According to DFT (r2SCAN), cubic trichromium silicide [Fm-3m] (lattice fixed to that of Co3Si) (remark: doubtful) has a magnetization M of 0.51 Bohr magnetons per atom. At the DFT (r2SCAN) level, orthorhombic BeAlAsTe [Pmn2_1] shows a magnetization M of 0.00 Bohr magnetons per atom. According to DFT-PBEsol, Mn4Fe [I4/m] has a magnetization M of 1.09 Bohr magnetons per atom. At the DFT (r2SCAN) level, orthorhombic CsAg2TaTe4 [Pna2_1] shows a magnetization M of 0.00 Bohr magnetons per atom. At the DD-r2SCANH level, triclinic C10H2CuF12O4 [P-1] (pressure: 2 GPa) shows a magnetization M of 0.03 Bohr magnetons per atom. At the DFT (r2SCAN) level, hexagonal Co2Al5 [P6_3/mmc] shows a magnetization M of 0.00 Bohr magnetons per atom. At the DFT (r2SCAN) level, hexagonal CeNi5Sn [P6_3/mmc] shows a magnetization M of 0.00 Bohr magnetons per atom. According to DFT (r2SCAN), rhombohedral Hf3PbB5 [R-3m] has a magnetization M of 0.00 Bohr magnetons per atom. According to DFT-PBEsol, monoclinic LuCoGaO4 [Cm] (pressure: 6 GPa) has a magnetization M of 0.00 Bohr magnetons per atom. According to DFT (r2SCAN), hexagonal Ti6IrSn2 [P-62m] has a magnetization M of 0.00 Bohr magnetons per atom. At the DFT (r2SCAN) level, orthorhombic PuTcPH2 [Cmcm] shows a magnetization M of 0.96 Bohr magnetons per atom. At the DFT (r2SCAN) level, orthorhombic MoMnB2 [Amm2] shows a magnetization M of 0.00 Bohr magnetons per atom. According to DFT (r2SCAN), hexagonal FeNiP [P-62m] (shear strain of +3.6% between the [11-20] and [0001] directions) has a magnetization M of 0.74 Bohr magnetons per atom. At the r2SCAN+U+rVV10 level, RbCu2MnCl8 [P-1] shows a magnetization M of 0.00 Bohr magnetons per atom. At the DFT (r2SCAN) level, triclinic AmTeO5 [P-1] shows a magnetization M of 0.00 Bohr magnetons per atom. According to DFT (r2SCAN), orthorhombic Fe7C3 [Pnma] has a magnetization M of 1.49 Bohr magnetons per atom.